DFT results

## Co2PtRh5 (space group I4/mmm)
PBEsol+DMFT results
linear specific heat coefficient γ: 58.848 mJ/(mol K²)

## Al5CoRh4 (space group P4/mmm), (110) slab, 8.3 Å film
PBEsol+DMFT results
linear specific heat coefficient γ: 16.52 mJ/(mol K²)

## CoFe3N4 (space group P-43m)
PBEsol+DMFT results
linear specific heat coefficient γ: 13.512 mJ/(mol K²)

## GePtTi (space group P63/mmc)
PBEsol+DMFT results
linear specific heat coefficient γ: 7.137 mJ/(mol K²)

## CuFe4Rh15 (space group P4/mmm)
r²SCAN results
convex hull distance ΔE_hull: 40 meV/atom
cohesive energy: 5.28 eV per atom
total DOS at the Fermi energy: 0.88 per eV per atom
Sommerfeld parameter γ from the bare DOS at EF: 41.8 mJ/(mol K²)
ρ_calc: 11.31 g/cm³

## Gd2CuO4 (gadolinium copper oxide) (space group Cmce)
r²SCAN results
S_vib(50 K): 12.6 J/(mol K)
S_vib(100 K): 44.1 J/(mol K)
S_vib(200 K): 108.5 J/(mol K)
S_vib(298 K): 161.7 J/(mol K)
S_vib(600 K): 271.6 J/(mol K)
S_vib(1000 K): 357.7 J/(mol K)

## PdPt6Zn2 (space group C2/m)
r²SCAN results
convex hull distance ΔE_hull: 63 meV/atom
cohesive energy: 4.84 eV per atom
total DOS at the Fermi energy: 0.88 per eV per atom
Sommerfeld parameter γ from the bare DOS at EF: 18.63 mJ/(mol K²)
ρ_calc: 17.47 g/cm³
energy of formation including the spin-orbit interaction: -0.259 eV per atom

## Ag (space group Fm-3m)
r²SCAN results
Cv (T = 50 K): 12.4 J/(mol K)
Cv (T = 100 K): 20.4 J/(mol K)
Cv (T = 200 K): 23.7 J/(mol K)
Cv (T = 298 K): 24.4 J/(mol K)
Cv (T = 600 K): 24.8 J/(mol K)
Cv (T = 1000 K): 24.9 J/(mol K)
measured: heat capacity = 6.095 cal/(mol K) (fcc)

## Ca2O8Zr3 (space group C2/m)
r²SCAN results
S_vib(50 K): 13 J/(mol K)
S_vib(100 K): 55 J/(mol K)
S_vib(200 K): 157 J/(mol K)
S_vib(298 K): 248 J/(mol K)
S_vib(600 K): 446 J/(mol K)
S_vib(1000 K): 604 J/(mol K)

## Co2N3ScSr2 (space group Cmc21)
PET-OMat, harmonic, at constant volume, on a structure that the potential relaxed and DFT didn't results
harmonic vibrational heat capacity at T = 298 K using a machine-learning force field (MLFF): 162.4 J/(mol K)

## TiW (space group Cmmm)
PBEsol+DMFT results
linear specific heat coefficient γ: 8.058 mJ/(mol K²)

## AsCr2Se (space group P-6m2)
r²SCAN results
convex hull distance ΔE_hull: 11 meV/atom
cohesive energy: 3.65 eV per atom
total DOS at the Fermi energy: 0.22 per eV per atom
Sommerfeld parameter γ from the bare DOS at EF: 2.04 mJ/(mol K²)
ρ_calc: 5.94 g/cm³

## Se4V5 (space group I4/m)
PBEsol+DMFT results
linear specific heat coefficient γ: 24.732 mJ/(mol K²)

## Y4Ir3Ge (space group Pmm2)
r²SCAN results
convex hull distance ΔE_hull: 42 meV/atom
cohesive energy: 6.09 eV per atom
total DOS at the Fermi energy: 0.49 per eV per atom
Sommerfeld parameter γ from the bare DOS at EF: 9.12 mJ/(mol K²)
ρ_calc: 9.54 g/cm³
energy of formation including the spin-orbit interaction: -0.858 eV per atom

## Mg11Pt4In9 (space group Cmmm)
r²SCAN results
convex hull distance ΔE_hull: 48 meV/atom
cohesive energy: 3.05 eV per atom
total DOS at the Fermi energy: 0.31 per eV per atom
Sommerfeld parameter γ from the bare DOS at EF: 17.5 mJ/(mol K²)
ρ_calc: 7.03 g/cm³
energy of formation including the spin-orbit interaction: -0.404 eV per atom

## lithium niobate-type magnesium titanium trioxide (MgTiO3)
r²SCAN results
Cv (T = 50 K): 4.5 J/(mol K)
Cv (T = 100 K): 25.5 J/(mol K)
Cv (T = 200 K): 68.0 J/(mol K)
Cv (T = 298 K): 91.0 J/(mol K)
Cv (T = 600 K): 114.5 J/(mol K)
Cv (T = 1000 K): 121.0 J/(mol K)
measured: MgTiO3 (R-3): heat capacity = 91.9 J/(mol K) (298 K)